Simulation summary

CsYPuI₆ (P312) / r²SCAN+U / energy above the hull (EAH) 16 meV atom⁻¹ / crystal density 4.19 g cm⁻³
K4Bi2O5 (P-1) / DFT (r2SCAN) / energy above the hull (EAH) 3 meV atom⁻¹ / cohesive energy 3.52 eV/atom / crystal density 4.79 g cm⁻³ / formation energy E_f calculated with spin–orbit coupling (SOC) -1.449 eV/atom
AmSiF7 (P21) / DFT (r2SCAN) / energy above the hull (EAH) 0.0 meV atom⁻¹ / cohesive energy 5.14 eV/atom / crystal density 5.65 g cm⁻³ / formation energy E_f calculated with spin–orbit coupling (SOC) -3.693 eV/atom
Rb₂CaZrSe₄ (P2/m) / r²SCAN+rVV10 / energy above the hull (EAH) 17 meV atom⁻¹ / cohesive energy 4.34 eV/atom / crystal density 4.41 g cm⁻³
Li₅VO₄F (Cc) / r²SCAN+U / energy above the hull (EAH) 57 meV atom⁻¹ / crystal density 2.60 g cm⁻³
ZrTiPt₂Sn₂ (Pm) / DFT (r2SCAN) / energy above the hull (EAH) 12 meV atom⁻¹ / cohesive energy 5.74 eV/atom / crystal density 10.25 g cm⁻³ / formation energy E_f calculated with spin–orbit coupling (SOC) -1.028 eV/atom
Gd₆CrSi₂S₁₄ (P1) / DFT (r2SCAN) / energy above the hull (EAH) 0.0 meV atom⁻¹ / cohesive energy 5.25 eV/atom / crystal density 5.12 g cm⁻³
CsPb₂VBr₈ (P1̄) / r²SCAN+U+rVV10 / energy above the hull (EAH) 26 meV atom⁻¹ / crystal density 5.16 g cm⁻³ / formation energy E_f calculated with spin–orbit coupling (SOC) -1.175 eV/atom
Cs5Sb8 (P21/c) / r²SCAN+rVV10 / energy above the hull (EAH) 2 meV atom⁻¹ / cohesive energy 2.52 eV/atom / crystal density 4.77 g cm⁻³ / formation energy E_f calculated with spin–orbit coupling (SOC) -0.504 eV/atom
C₂₁H₁₄F₂OS (P2₁) / r²SCAN+rVV10 / energy above the hull (EAH) 215 meV atom⁻¹ / cohesive energy 5.32 eV/atom / crystal density 1.52 g cm⁻³
RaBeH₄ (Ama2) / DFT (r2SCAN) / energy above the hull (EAH) 0.0 meV atom⁻¹ / cohesive energy 2.85 eV/atom / crystal density 4.56 g cm⁻³ / formation energy E_f calculated with spin–orbit coupling (SOC) -0.418 eV/atom
ZrGeTeSe3 (Cmc21) / r²SCAN+rVV10 / energy above the hull (EAH) 21 meV atom⁻¹ / cohesive energy 4.29 eV/atom / crystal density 5.73 g cm⁻³ / formation energy E_f calculated with spin–orbit coupling (SOC) -0.849 eV/atom
KTbMo₂O₈ (Pbcn) / DFT (r2SCAN) (remark: 4f levels left out) / energy above the hull (EAH) 0.0 meV atom⁻¹ / crystal density 4.61 g cm⁻³
NiBr2F8 (P-1) / r²SCAN+rVV10 / energy above the hull (EAH) 90 meV atom⁻¹ / cohesive energy 2.59 eV/atom / crystal density 3.68 g cm⁻³
Cs₂CdPdCl₆ (I4/mmm) / r²SCAN+rVV10 / energy above the hull (EAH) 37 meV atom⁻¹ / cohesive energy 3.13 eV/atom / crystal density 4.12 g cm⁻³
Sr2VS4 (P21/m) / r²SCAN+rVV10 / energy above the hull (EAH) 51 meV atom⁻¹ / cohesive energy 4.85 eV/atom / crystal density 3.41 g cm⁻³
Sr2GdNbO6 (P21/c) / DFT (r2SCAN) / energy above the hull (EAH) 0.0 meV atom⁻¹ / cohesive energy 6.45 eV/atom / crystal density 6.04 g cm⁻³
Cs₂YPu₃O₁₂ (C2/m) / DFT (r2SCAN) / energy above the hull (EAH) 78 meV atom⁻¹ / cohesive energy 5.45 eV/atom / crystal density 6.28 g cm⁻³ / formation energy E_f calculated with spin–orbit coupling (SOC) -2.795 eV/atom
Na₂CuAlF₇ (Imma) / r²SCAN+U / energy above the hull (EAH) 13 meV atom⁻¹ / crystal density 3.44 g cm⁻³
Sr₄AlTaO₈ (Cmmm) / DFT (r2SCAN) / energy above the hull (EAH) 0.0 meV atom⁻¹ / cohesive energy 6.23 eV/atom / crystal density 6.02 g cm⁻³ / formation energy E_f calculated with spin–orbit coupling (SOC) -3.264 eV/atom
K₃NaTc₂O₈ (C2/m) / DFT (r2SCAN) / energy above the hull (EAH) 12 meV atom⁻¹ / cohesive energy 4.61 eV/atom / crystal density 3.30 g cm⁻³
Zr₂CoRhAs₂ (Pm) / DFT (r2SCAN) / energy above the hull (EAH) 20 meV atom⁻¹ / cohesive energy 5.56 eV/atom / crystal density 7.81 g cm⁻³
C₈H₈CuN₂O₆ (P2₁/c) / r²SCAN+rVV10 / energy above the hull (EAH) 252 meV atom⁻¹ / cohesive energy 4.91 eV/atom / crystal density 1.99 g cm⁻³
KZn2(BO3)Cl2 (R32) / DFT (r2SCAN) / energy above the hull (EAH) 0.0 meV atom⁻¹ / cohesive energy 4.39 eV/atom / crystal density 2.67 g cm⁻³
C18H6Br2N2O2 (P21/c) / r²SCAN+rVV10 / energy above the hull (EAH) 332 meV atom⁻¹ / cohesive energy 5.69 eV/atom / crystal density 2.13 g cm⁻³
bixbyite gallium oxide / DFT (r2SCAN) / energy above the hull (EAH) 34 meV atom⁻¹ / cohesive energy 4.89 eV/atom / crystal density 6.26 g cm⁻³ [experiment: Ga2O3 (C2/m): cohesive energy = 4.94 eV per atom (heats of formation); Ga2O3 (corundum, R-3c): density = 6.44 g/cm³ (calculated from unit cell)]
C₁₂H₁₈O₅ (Pc) / r²SCAN+rVV10 / energy above the hull (EAH) 170 meV atom⁻¹ / cohesive energy 4.61 eV/atom / crystal density 1.40 g cm⁻³
RbTlZnF₆ (P312) / DFT (r2SCAN) / energy above the hull (EAH) 28 meV atom⁻¹ / cohesive energy 3.50 eV/atom / crystal density 4.71 g cm⁻³ / formation energy E_f calculated with spin–orbit coupling (SOC) -2.427 eV/atom
SrYAuTe₃ (Pnma) / r²SCAN+rVV10 / energy above the hull (EAH) 8 meV atom⁻¹ / cohesive energy 4.32 eV/atom / crystal density 6.84 g cm⁻³ / formation energy E_f calculated with spin–orbit coupling (SOC) -1.378 eV/atom
Cs3RbAg2P2 (Pm) / r²SCAN+rVV10 / energy above the hull (EAH) 5 meV atom⁻¹ / cohesive energy 2.50 eV/atom / crystal density 4.79 g cm⁻³
Ca₃CrTa₃N₈ (R3̄m) / DFT (r2SCAN) / energy above the hull (EAH) 55 meV atom⁻¹ / cohesive energy 6.10 eV/atom / crystal density 7.36 g cm⁻³ / formation energy E_f calculated with spin–orbit coupling (SOC) -1.299 eV/atom
Ba₂IrO₄ (P2₁/c) / DFT (r2SCAN) / energy above the hull (EAH) 67 meV atom⁻¹ / cohesive energy 5.30 eV/atom / crystal density 6.89 g cm⁻³ / formation energy E_f calculated with spin–orbit coupling (SOC) -2.077 eV/atom